Computed values

Er2Ba3O5Cl2 (space group I4/mmm, no. 139) was studied in DFT (r2SCAN), where its electrons per atom (filled shells, Cl 3p) equals 5.7 and its band centre from the valence band top (filled shells, Cl 3p) equals -2.76 eV.

Within DFT (r2SCAN), Co4Ti2Zr3 (space group C2/m, no. 12) is found to have an electrons per atom (filled shells, Zr 4d) of 3.1, a band centre from the Fermi level (filled shells, Zr 4d) of -2.10 eV, an electrons per atom (filled shells, Ti 3d) of 2.9, a band centre from the Fermi level (filled shells, Ti 3d) of -2.02 eV, an electrons per atom (filled shells, Co 3d) of 7.9 and a band centre from the Fermi level (filled shells, Co 3d) of -1.99 eV.

BaMoO6Se (space group P21/c, no. 14) was studied in DFT (r2SCAN), where its electrons per atom (filled shells, Ba 5p) equals 5.9, its band centre from the valence band top (filled shells, Ba 5p) equals -10.38 eV, its electrons per atom (filled shells, Mo 4d) equals 3.4, its band centre from the valence band top (filled shells, Mo 4d) equals -3.89 eV, its electrons per atom (filled shells, Se 4p) equals 2.1 and its band centre from the valence band top (filled shells, Se 4p) equals -4.65 eV.

Pd3Bi4 (space group C2/m) was studied in DFT (r2SCAN), where its electrons per atom (filled shells, Pd 4d) equals 9.4, its band centre from the Fermi level (filled shells, Pd 4d) equals -3.17 eV, its electrons per atom (filled shells, Bi 6s) equals 1.9, its band centre from the Fermi level (filled shells, Bi 6s) equals -11.02 eV, its electrons per atom (filled shells, Bi 6p) equals 3.1 and its band centre from the Fermi level (filled shells, Bi 6p) equals -3.26 eV.